Computed values

crystal  space group  case  functional  remark  electron band mass [mₑ]
ZnLiNaP2O7  C2221  -  DFT-r2SCAN  -  0.51
Pt4BiSr4O11  P-1  -  DFT-r2SCAN  -  1.50
InAlO3  Pnma  -  DFT-r2SCAN  -  0.31
TlS3Br  P-1  -  r2SCAN+rVV10  -  2.60
FeNa2GeCl6  P1  -  r2SCAN+U  -  5.80
Pb4SnSe5  Immm  -  GAM  doubtful: the gap is so narrow that the bands may be inverted  0.12
AgN3O4  Pbca  -  DFT-r2SCAN  -  6.40
Ta3N5  Cmcm  uniaxial ε_[100] = +3%, ε_⊥ = 0  DFT-r2SCAN  -  0.46